First-principles data

MACE-MPA-0 (machine-learned potential) gives Zr4Ti3Mn5V4 [I4mm, no. 107] an energy of formation of 0.00 eV per atom. DFT (r2SCAN) predicts that V4MoCr5 [P4/mmm, no. 123] has a magnetisation of 0.25 T and a spin polarisation at Fermi level of -62 %. r²SCAN+rVV10 shifted to the HSE06 gap predicts that K2CaCd2S4 [C2/m, no. 12] has a theoretical onset above band gap of 0.27 eV, an onset of direct absorption at 10 per μm of 4.12 eV, a direct absorption at 589 nm of 0.00 per μm and an efficiency of an ideal solar cell 0.5 μm thick by direct absorption of 5.8 %. DFT (r2SCAN) gives trigonal BaSi2 an electron phonon coupling lambda of 0.35, a three lowest branches share of lambda of 24 %, a superconducting temperature of 0.11 K, a superconducting temperature anisotropic of 0.12 K, a superconducting temperature by McMillan's formula of 0.14 K and a superconducting temperature by Allen and Dynes formula of 0.14 K. In the lab, BaSi2 (P-3m1) shows a superconducting temperature of 6.8 K (EuGe2 type). r²SCAN+rVV10 gives a cubic MgPd(110)/hexagonal MoS2(0001) stack (remark: this method failed a lab check: work of separation) a work of separation of 0.91 J/m². HSE06+SOC predicts that electrons in Li4Ca3Si2N6 [C2/m] has a Seebeck coefficient at 600 K (doping 1e+18 per cm³) of -578 μV/K, a Seebeck coefficient at 600 K (doping 1e+19 per cm³) of -380 μV/K, a Seebeck coefficient at 600 K (doping 1e+20 per cm³) of -190 μV/K and a Seebeck coefficient at 600 K (doping 1e+21 per cm³) of -52 μV/K. DFT (r2SCAN) predicts that LiCa3C20 [Pmmm, no. 47] has a density of 2.52 g/cm³, a cohesive energy of 6.70 eV/atom and a states at Fermi level of 0.209 per eV per atom. hybrid DFT (HSE06) gives Tl2MgCoF6 [Fm-3m] a theoretical least direct gap of 5.00 eV and a theoretical band gap with spin-orbit coupling of 4.99 eV.